First-principles data

## monoclinic Mo2In2O9 (P21/m, monoclinic)
PET-MAD, harmonic, at constant volume, on a structure that the potential relaxed and DFT didn't results
MLIP harmonic CV(298 K): 243 J/(mol K)

## monoclinic Ti2AsTe6 (C2/m, monoclinic)
r2SCAN+rVV10 results
energy above the convex hull: 47 meV atom⁻¹
cohesive energy: 3.61 eV/atom
D(EF): 0.35 per eV per atom
γ_band: 7.38 mJ/(mol K²)
crystal density: 6.01 g/cm3
formation energy E_f calculated with spin–orbit coupling (SOC): -0.511 eV/atom

## ZrVAs (Pnma)
r2SCAN meta-GGA results
energy above the convex hull: 6 meV atom⁻¹
cohesive energy: 5.38 eV/atom
D(EF): 0.26 per eV per atom
γ_band: 1.80 mJ/(mol K²)
crystal density: 7.20 g/cm3

## monoclinic MoLaO4 (C2/c, monoclinic)
r2SCAN+U results
entropy of lattice vibrations at 50 K: 9.0 J/(mol K)
entropy of lattice vibrations at 100 K: 33.6 J/(mol K)
entropy of lattice vibrations at 200 K: 85.8 J/(mol K)
entropy of lattice vibrations at 298 K: 129.0 J/(mol K)
entropy of lattice vibrations at 600 K: 220.2 J/(mol K)
entropy of lattice vibrations at 1000 K: 293.4 J/(mol K)

## FeZn13 phase
r2SCAN meta-GGA results
volumetric change from elements to compound: -1.12 %
enthalpy of formation from the elements: -12.7 kJ/mol
ΔE vs. competing phases: -12.7 kJ/mol

## Mg2Pd3Au3 (Pmmm)
r2SCAN meta-GGA results
energy above the convex hull: 0.0 meV atom⁻¹
cohesive energy: 3.80 eV/atom
D(EF): 0.21 per eV per atom
γ_band: 4.00 mJ/(mol K²)
crystal density: 12.39 g/cm3
formation energy E_f calculated with spin–orbit coupling (SOC): -0.562 eV/atom

## VMn2Ge (P4/mmm), -1.2% biaxial strain in the (100) plane
PBEsol+DMFT results
electronic specific-heat coefficient γ: 16.696 mJ/(mol K²)

## monoclinic VTaS4 (C2/m, monoclinic)
PBEsol+DMFT results
electronic specific-heat coefficient γ: 27.984 mJ/(mol K²)

## trigonal Pt2VS6 (P-3m1, trigonal), P = 8 GPa
PBEsol+DMFT results
electronic specific-heat coefficient γ: 33.975 mJ/(mol K²)

## cubic Ni2Ti (Fd-3m, cubic), uniaxial strain ε = -0.8% along [001]
PBEsol+DMFT results
electronic specific-heat coefficient γ: 11.130 mJ/(mol K²)

## cubic CrGe (chromium monogermanide) (P213, cubic), (001)-plane biaxial strain: +0.5%
PBEsol+DMFT results
electronic specific-heat coefficient γ: 21.18 mJ/(mol K²)

## rhombohedral Y8PSe4S3 (R-3m, rhombohedral)
r2SCAN meta-GGA results
energy above the convex hull: 1 meV atom⁻¹
cohesive energy: 5.59 eV/atom
D(EF): 0.37 per eV per atom
γ_band: 13.9 mJ/(mol K²)
crystal density: 5.25 g/cm3

## tetragonal GaAu6Mn2 (P42/mnm, tetragonal)
r2SCAN meta-GGA results
energy above the convex hull: 31 meV atom⁻¹
cohesive energy: 3.54 eV/atom
D(EF): 0.32 per eV per atom
γ_band: 6.75 mJ/(mol K²)
crystal density: 15 g/cm3
formation energy E_f calculated with spin–orbit coupling (SOC): -0.232 eV/atom

## M'-type terbium tantalate (TbTaO4)
r2SCAN meta-GGA results
constant-volume heat capacity at 50 K: 19.2 J/(mol K)
constant-volume heat capacity at 100 K: 49.2 J/(mol K)
constant-volume heat capacity at 200 K: 90.6 J/(mol K)
constant-volume heat capacity at 298 K: 113.4 J/(mol K)
constant-volume heat capacity at 600 K: 138.0 J/(mol K)
constant-volume heat capacity at 1000 K: 145.2 J/(mol K)

## orthorhombic ordered Nb0.25Ta0.75B (Pmm2, orthorhombic)
PBEsol+DMFT results
electronic specific-heat coefficient γ: 0.998 mJ/(mol K²)

## orthorhombic AgCu2LiO4 (Pmm2, orthorhombic)
PBEsol+DMFT results
electronic specific-heat coefficient γ: 27.264 mJ/(mol K²)

## tetragonal TiLaSb2 (P4/nmm, tetragonal)
r2SCAN+rVV10 results
energy above the convex hull: 84 meV atom⁻¹
cohesive energy: 4.65 eV/atom
D(EF): 0.30 per eV per atom
γ_band: 2.84 mJ/(mol K²)
crystal density: 6.72 g/cm3
formation energy E_f calculated with spin–orbit coupling (SOC): -0.967 eV/atom

## C5H6AgClN2O4 (P-1)
r2SCAN+rVV10 results
constant-volume heat capacity at 50 K: 70 J/(mol K)
constant-volume heat capacity at 100 K: 106 J/(mol K)
constant-volume heat capacity at 200 K: 160 J/(mol K)
constant-volume heat capacity at 298 K: 211 J/(mol K)
constant-volume heat capacity at 600 K: 321 J/(mol K)
constant-volume heat capacity at 1000 K: 388 J/(mol K)

## rhombohedral CoCaSr3O6 (R-3c, rhombohedral)
r2SCAN+U results
entropy of lattice vibrations at 50 K: 12 J/(mol K)
entropy of lattice vibrations at 100 K: 55 J/(mol K)
entropy of lattice vibrations at 200 K: 153 J/(mol K)
entropy of lattice vibrations at 298 K: 235 J/(mol K)
entropy of lattice vibrations at 600 K: 408 J/(mol K)
entropy of lattice vibrations at 1000 K: 543 J/(mol K)

## monoclinic Fe3Mn2 (C2/c, monoclinic)
r2SCAN meta-GGA results
energy above the convex hull: 175 meV atom⁻¹
cohesive energy: 3.92 eV/atom
D(EF): 0.56 per eV per atom
γ_band: 6.60 mJ/(mol K²)
crystal density: 6.94 g/cm3

## amorphous Zn52Ga48 oxide
r2SCAN+rVV10 results
remark: a learned potential made the glass
vibrational entropy at 300 K: 2.61 k_B per atom
zero-point energy: 64.6 meV atom⁻¹

## monoclinic HfIn2Se3 (P21/m, monoclinic)
r2SCAN+rVV10 results
constant-volume heat capacity at 50 K: 78.6 J/(mol K)
constant-volume heat capacity at 100 K: 120.6 J/(mol K)
constant-volume heat capacity at 200 K: 141.0 J/(mol K)
constant-volume heat capacity at 298 K: 145.8 J/(mol K)
constant-volume heat capacity at 600 K: 148.8 J/(mol K)
constant-volume heat capacity at 1000 K: 149.4 J/(mol K)

## Ti4PdBi2 (I4/mcm)
r2SCAN meta-GGA results
energy above the convex hull: 21 meV atom⁻¹
cohesive energy: 4.24 eV/atom
D(EF): 0.65 per eV per atom
γ_band: 10.71 mJ/(mol K²)
crystal density: 8.28 g/cm3
formation energy E_f calculated with spin–orbit coupling (SOC): -0.297 eV/atom

## orthorhombic Ga2Pt5Ca (Immm, orthorhombic)
r2SCAN meta-GGA results
energy above the convex hull: 37 meV atom⁻¹
cohesive energy: 5.27 eV/atom
D(EF): 0.30 per eV per atom
γ_band: 5.76 mJ/(mol K²)
crystal density: 13.89 g/cm3
formation energy E_f calculated with spin–orbit coupling (SOC): -0.710 eV/atom

## orthorhombic Sc3CSe2 (Immm, orthorhombic)
r2SCAN meta-GGA results
energy above the convex hull: 46 meV atom⁻¹
cohesive energy: 5.63 eV/atom
D(EF): 0.34 per eV per atom
γ_band: 4.74 mJ/(mol K²)
crystal density: 4.75 g/cm3

## monoclinic Th6BS5 (C2/m, monoclinic)
r2SCAN meta-GGA results
energy above the convex hull: 0.0 meV atom⁻¹
cohesive energy: 6.52 eV/atom
D(EF): 0.59 per eV per atom
γ_band: 16.7 mJ/(mol K²)
crystal density: 9.23 g/cm3
formation energy E_f calculated with spin–orbit coupling (SOC): -1.786 eV/atom

## hexagonal AlZnTi (P63/mmc, hexagonal), uniaxial strain ε = -2% along [1-100]
PBEsol+DMFT results
electronic specific-heat coefficient γ: 4.263 mJ/(mol K²)

## NaUI4Cl2 (C2)
r2SCAN+U results
entropy of lattice vibrations at 50 K: 110.4 J/(mol K)
entropy of lattice vibrations at 100 K: 211.2 J/(mol K)
entropy of lattice vibrations at 200 K: 335.2 J/(mol K)
entropy of lattice vibrations at 298 K: 411.2 J/(mol K)
entropy of lattice vibrations at 600 K: 548.8 J/(mol K)
entropy of lattice vibrations at 1000 K: 650.4 J/(mol K)

## monoclinic CaGeP2O8 (C2/c, monoclinic)
r2SCAN meta-GGA results
constant-volume heat capacity at 50 K: 20 J/(mol K)
constant-volume heat capacity at 100 K: 70 J/(mol K)
constant-volume heat capacity at 200 K: 145 J/(mol K)
constant-volume heat capacity at 298 K: 192 J/(mol K)
constant-volume heat capacity at 600 K: 257 J/(mol K)
constant-volume heat capacity at 1000 K: 282 J/(mol K)

## tetragonal Rh2UGe2 (P4/nmm, tetragonal)
r2SCAN meta-GGA results
energy above the convex hull: 7 meV atom⁻¹
cohesive energy: 5.53 eV/atom
D(EF): 0.68 per eV per atom
γ_band: 7.95 mJ/(mol K²)
crystal density: 10.98 g/cm3
formation energy E_f calculated with spin–orbit coupling (SOC): -0.707 eV/atom
expt.: Rh2UGe2 (phase not stated): Sommerfeld coefficient 305 mJ/(mol K²)

## orthorhombic AgTaZr2 (Pmmm, orthorhombic)
r2SCAN meta-GGA results
energy above the convex hull: 94 meV atom⁻¹
cohesive energy: 5.53 eV/atom
D(EF): 0.80 per eV per atom
γ_band: 7.56 mJ/(mol K²)
crystal density: 9.59 g/cm3
formation energy E_f calculated with spin–orbit coupling (SOC): 0.017 eV/atom

## tetragonal Sc4BSeS2 (I-4m2, tetragonal)
r2SCAN meta-GGA results
energy above the convex hull: 83 meV atom⁻¹
cohesive energy: 5.50 eV/atom
D(EF): 0.25 per eV per atom
γ_band: 4.64 mJ/(mol K²)
crystal density: 3.88 g/cm3